Calculated properties

DFT-r2SCAN run on tetragonal Pd9AuZn2 (space group P4/mmm) (remark: metallic, and in good metals electrons carry most of the heat) finished: Pugh's ratio B/G = 4.06, speed of sound (longitudinal) = 4.38 km/s, transverse acoustic velocity = 1.89 km/s, average acoustic velocity = 2.13 km/s, Debye temperature = 258 K, glass limit of κ_lat = 0.75 W m⁻¹ K⁻¹
DFT-r2SCAN run on rhombohedral Rh4Zn3In (space group R-3m) (remark: metallic, and in good metals electrons carry most of the heat) finished: Pugh's ratio B/G = 2.39, speed of sound (longitudinal) = 5.24 km/s, transverse acoustic velocity = 2.72 km/s, average acoustic velocity = 3.04 km/s, Debye temperature = 375 K, glass limit of κ_lat = 1.0 W m⁻¹ K⁻¹